DFT results

When Be4SeTe3 (space group #115) is calculated with GFN1-xTB (tight binding), the lowest optical phonon at the zone centre (negative if imaginary) is 94.33 cm⁻¹.
When V2Sn (space group #139) is calculated with r2SCAN, the lowest optical phonon at the zone centre (negative if imaginary) is 182.5 cm⁻¹.
When InP (indium phosphide) (space group #87) is calculated with PBEsol, the lowest optical phonon at the zone centre (negative if imaginary) is 41.15 cm⁻¹.
We ran PET-MAD-S 1.6 (machine-learned potential) on CaYIr2Ga (space group Imm2) (+4.5% shear strain between [001] and [100]) and found that its lowest optical phonon at the zone centre (negative if imaginary) is 83.89 cm⁻¹.
We ran HISS on L12 VPt3 (-3% uniaxial strain along [001]) and found that its lowest optical phonon at the zone centre (negative if imaginary) is 121.8 cm⁻¹.
We ran PBEsol+SOC on SnSi3 (space group P-4m2) and found that its lowest optical phonon at the zone centre (negative if imaginary) is 87.24 cm⁻¹.
When Sc2NiAl8 (space group #123) is calculated with HSE06, the lowest optical phonon at the zone centre (negative if imaginary) is 130.2 cm⁻¹.
We ran PBEsol on AlN (aluminum nitride) (space group #216) (+3% biaxial strain in the (001) plane) and found that its lowest optical phonon at the zone centre (negative if imaginary) is 606.4 cm⁻¹, its mean lattice thermal conductivity at 300 K is 244.5 W/(m K), its lattice thermal conductivity across the c axis at 300 K is 250.0 W/(m K), its lattice thermal conductivity along the c axis at 300 K is 233.5 W/(m K) and its mean lattice thermal conductivity at 300 K with a single isotope of each element is 244.8 W/(m K). Measurements on unstrained AlN (P63mc) find a thermal conductivity of 180 W/(m K) (ceramic, sintered) and a thermal conductivity of 180 W/(m K) (substrate ceramic). Measurements on unstrained AlN (wurtzite, P63mc) find a thermal conductivity of 180 W/(m K) (ceramic).
When LaMnSbO6 (space group #149) (-2% biaxial strain in the (10-10) plane) is calculated with PBEsol, the lowest optical phonon at the zone centre (negative if imaginary) is 114.2 cm⁻¹.
We ran PBEsol on Rb2SnF2Cl4 (space group #12) and found that its lowest optical phonon at the zone centre (negative if imaginary) is -41.04 cm⁻¹, its mean electronic relative permittivity is 2.565 and its long-wavelength refractive index (mean over directions) is 1.601.
We ran PET-OMat-S (machine-learned potential) on NiP2O6 (nickel metaphosphate) (space group #12) and found that its lowest optical phonon at the zone centre (negative if imaginary) is 112.1 cm⁻¹.
When RbK2ReO4 (space group #82) (+0.8% biaxial strain in the (001) plane) is calculated with LC-ωPBE, the lowest optical phonon at the zone centre (negative if imaginary) is 76.24 cm⁻¹.
When Ga2Al2N3Sb (space group #38) is calculated with PBEsol, the lowest optical phonon at the zone centre (negative if imaginary) is 58.84 cm⁻¹.
When LaH2Br (space group R-3m) (at 6 GPa) is calculated with PET-MAD-S 1.6+D3(BJ) (machine-learned potential), the lowest optical phonon at the zone centre (negative if imaginary) is 54.17 cm⁻¹.
We ran HSE12 on C11b Cr2Al (space group #139) (-2% uniaxial strain along [100]) and found that its lowest optical phonon at the zone centre (negative if imaginary) is 281.8 cm⁻¹.
We ran r2SCAN on RbSrIrH6 (space group #216) (on the lattice of CsSrIrH6) and found that its lowest optical phonon at the zone centre (negative if imaginary) is 71.99 cm⁻¹, its mean electronic relative permittivity is 3.166, its long-wavelength refractive index (mean over directions) is 1.779 and its birefringence (extraordinary less ordinary index) is 0.000.